DFT results

At the r2SCAN+rVV10 level, Pmmn Cu3Al(100) on R-3 NiTiO3(0001) (remark: this method failed a lab check: work of separation) shows an interface separation energy of 1.45 J/m2.
According to r2SCAN, cubic Fe4HfRh [No. 216] has a hafnium electric field gradient (Vzz) of 0.00 ×10²¹ V/m², an iron electric field gradient (Vzz) of -6.15 ×10²¹ V/m², an EFG asymmetry parameter η at the Fe site of 0.00 and a rhodium electric field gradient (Vzz) of 0.00 ×10²¹ V/m².
At the r2SCAN+rVV10 level, cubic TbMg(110)/rhombohedral Ga2O3(01-12) (remark: this method failed a lab check: work of separation) shows an interface separation energy of 2.68 J/m2.
At the HSE06 level, orthorhombic B7Mg [No. 74] shows a calculated direct gap Eg^dir of 2.52 eV, a mass density of 2.66 g/cc and a signed distance to the hull of all other phases (positive above) of -36 meV atom⁻¹. Experimentally, B7Mg (Imma) has a density of 2.59 g/cm³ (MgAlB14 type, powder).
According to r2SCAN, trigonal Ca2Cl6Pb [No. 163] (remark: doubtful: it includes the strain energy of another functional's geometry) has a ΔEf of -2.24 eV/atom.
At the DD-RSH-CAM level, a Zr_Ga center in rhombohedral GaInO4Zn [No. 160] (remark: further charges may be stable) shows a trap level Et − Ev (+/0) of 4.44 eV and a donor ionization energy (+/0) of 0.03 eV.
At the r2SCAN level, tetragonal GdO4Pd2 [No. 88] shows an average Bader charge of Gd of 2.21 e, an average Bader charge of Pd of 1.02 e and an average Bader charge of O of -1.06 e.
At the r2SCAN level, monoclinic AuLaZn11 [No. 12] shows a volume of 16.1 Å3/atom.